| Compound | Space group | System | Method | Remark | Result |
|---|---|---|---|---|---|
| La₅Fe₃Al₂ | I2₁3, #199 | - | r²SCAN | - | net spin moment 0.00 μB per atom |
| Mg₄PdGa₃ | P4/mmm, #123 | - | r²SCAN | - | (ρλ)_max (worst transport axis) 10.3 ×10⁻¹⁶ Ω m² |
| Ag₂HgGeS₃Te | Cm, #8 | +3% biaxial strain in the (001) plane | PBEsol | - | lowest zone-center optical phonon frequency (negative if imaginary) 20.10 1/cm |
| Cs2LiMo3F12 | R-3m | - | r2SCAN+U | - | mean atomic volume 17.1 A^3/atom |
| silver ferrite | C2/c, #15 | - | r2SCAN+U | - | highest phonon frequency ω_max 622 1/cm; ⟨ωph⟩ 295 1/cm; Debye temperature from the mean phonon frequency 565 K; maximum phonon gap width Δω_max 0 1/cm; zero-point energy 54.8 meV per atom; cV(298 K) 0.419 J g⁻¹ K⁻¹ |
| Sn₂In₂Te₅ | P3m1, #156 | P3m1 order with 21% unlike pairs | r2SCAN+rVV10 | - | mean atomic volume 31.5 A^3/atom |
| zinc-blende SiGe | F-43m, #216 | germanium divacancy (VGe–VGe), an ordered alloy | r²SCAN | v_Ge–v_Ge(-1) can rearrange into a lower defect; v_Ge–v_Ge(-2) can rearrange into a lower defect; a lower state of v_Ge–v_Ge(-2) may be missing | double acceptor level (-/2-) above Ev 0.46 eV |
| Sr₃Cr₂O₇ | I4/mmm, #139 | - | r2SCAN+U | - | calculated Kane parameter Ep for the transition across the lowest direct bandgap 0.00 eV; calculated offset of the absorption edge above Eg 0.40 eV; 589 nm birefringence 0.563; n at 589 nm 2.75 |
| MgAu₆ | P4/mmm, #123 | - | rev-vdW-DF2 | - | average DOS within approximately ±0.4 eV of the Fermi level 0.282 states/eV per atom |
| Sc₂HfNbGe₂ | P-4m2, #115 | - | MACE-MPA-0 (machine-learned potential) | - | heat of formation -0.65 eV per atom |
| LiCrB2O4(OH)2 | C2/c | - | r2SCAN+U | - | mean atomic volume 7.1 A^3/atom |
| NbRu₃P₂ | Pmc2₁, #26 | - | r²SCAN | - | elastic modulus c44 101 GPa; elastic modulus c55 119 GPa; elastic modulus c66 105 GPa |